Simulation summary

Co<sub>2</sub>IrNi (No. 119) by r²SCAN -> unscreened Drude plasma energy 5.69 eV, minimum principal-axis bare plasma energy ħω_p,min 5.51 eV, negative of the ratio of the real to the imaginary part of the permittivity at 633 nm 0.24, total solar absorptance of an opaque surface 32 %, VLT (10 nm film) 14 %, hyperbolic bandwidth 0.00 eV
Im-3m Mo(110) on F-43m GaSb(110) by r²SCAN+rVV10 with HSE06 band edges (remark: this method failed a lab check: a barrier's change between two metals on one substrate) -> n-SBH 0.217 eV, p-SBH 0.397 eV